Within SevenNet-0 (machine-learned potential), Cd3Al2Se6 [R3] is found to have a cell volume V (hexagonal axes, Z = 3) of 944.4 Å³.
Sc₄Rh₇Ge₆ [Im3̄m] was studied in DFT (r2SCAN), where its conventional cell volume equals 535.8 Å³, its number of atoms in the cell equals 34 and its volume per atom equals 15.76 Å³.
Hg₄BeSe₄Te [Imm2] was studied in DFT (r2SCAN), where its cell volume V equals 558.9 Å³, its number of atoms in the cell equals 20 and its volume per atom equals 27.94 Å³.
Within r2SCAN+rVV10, LaGeSbO₆ [P312] is found to have a unit cell volume (Z = 1) of 118.4 Å³ and a volume per atom of 13.15 Å³.
Sr₂Bi₂O₂S₃ [C2/m] was studied in hybrid DFT (HSE06), where its cell volume (Z = 2) equals 411.8 Å³.
Within hybrid DFT (HSE06), BaPb2SrO4 [Cmmm] is found to have a unit cell volume of 292.9 Å³ and a number of atoms in the cell of 16.
WNi₆Zn [P4/mmm] was studied in DFT (LDA), where its cell volume (Z = 1) equals 87.16 Å³.
KNb₃S₆ [P3̄m1] was studied in DFT (r2SCAN), where its unit cell volume (Z = 4) equals 968.0 Å³.
RuTa₄Te₄ [P4/mcc] was studied in DFT (r2SCAN), where its unit cell volume (18 atoms) equals 576.5 Å³.
BaCaSnBiO₆ [F4̄3m] was studied in DFT-PBEsol, where its volume of the conventional unit cell equals 597.5 Å³, its number of atoms in the cell equals 40 and its volume per atom equals 14.94 Å³.
Within PET-OMat-S (machine-learned potential), WCoSi [Pnma] is found to have a volume of the unit cell of 151.3 Å³, a number of formula units Z of 4 and a volume per atom of 12.61 Å³.
Sc2InYN4 [Cm] was studied in DFT-PBEsol, where its unit cell volume (Z = 2) equals 196.9 Å³.